PdAu2Zn (space group P4mm) / r2SCAN meta-GGA / volume of the conventional unit cell (4 atoms) 63.23 Å³ / volume per atom 15.81 Å³
tetragonal InNaO (space group P4/mmm) / MACE-MPA-0 (machine-learned potential) / unit-cell volume (Z = 1) 50.21 Å³
trigonal TaNbC2 (space group P-3m1) / PET-OMAD-S (machine-learned potential) / unit cell volume 45.57 Å³ / number of atoms in the cell 4
SiO2 (space group I-4) / GGA-PBE / unit cell volume 397.7 Å³ / number of formula units Z 8